{"formula": "trigonal NbV₂Se₂", "sg": "P-3", "case": "double counting: fixed, bands: r2scan, kelvin: 600", "xc": "r2SCAN+DMFT at 600 K with a fixed double counting", "magnetic ions' share of the states at the poorer edge of the gap by DMFT, taken as 0 if there is no gap or a wide band sets it [%]": 0.00}
{"formula": "orthorhombic NaNi₄O₈", "sg": "Cmcm", "xc": "r2SCAN+DMFT at 600 K", "magnetic ions' share of the states at the poorer edge of the gap by DMFT, taken as 0 if there is no gap or a wide band sets it [%]": 16}
{"formula": "rhombohedral MgNbO₃", "sg": "R3c", "case": "double counting: following, bands: pbesol, kelvin: 600", "xc": "PBEsol+DMFT at 600 K", "magnetic ions' share of the states at the poorer edge of the gap by DMFT, taken as 0 if there is no gap or a wide band sets it [%]": 0.00}
{"formula": "Co4RhPt3", "sg": "P4/mmm", "case": "double counting: fixed, bands: r2scan, kelvin: 600", "xc": "r2SCAN+DMFT at 600 K with a fixed double counting", "magnetic ions' share of the states at the poorer edge of the gap by DMFT, taken as 0 if there is no gap or a wide band sets it [%]": 0.00}